DFT results

TlLaF4 [P4/mmm] was studied in r²SCAN, where its density equals 6.30 g/cm³, its energy above competing phases equals 40 meV/atom and its cohesive energy equals 5.18 eV/atom.
Within r²SCAN, amorphous Zr75Si20P5 (remark: a learned potential made the glass) is found to have a density of 6.052 g/cm³, a mean coordination of 11.963, a mean bond length of 3.090 Å and a formation energy of -0.471 eV/atom.
LaAuO3 [Ama2] was studied in r²SCAN, where its density equals 8.424 g/cm³, its mean distance to the nearest neighbour equals 2.084 Å, its lattice constant a equals 5.709 Å, its lattice constant b equals 13.15 Å, its lattice constant c equals 4.030 Å and its mean distance from Au to its 4 nearest neighbours equals 2.003 Å.
Within r2SCAN+rVV10, KZnSb [P6_3/mmc] is found to have a density of 4.12 g/cm³, an energy above competing phases of -99 meV/atom and a cohesive energy of 2.30 eV/atom.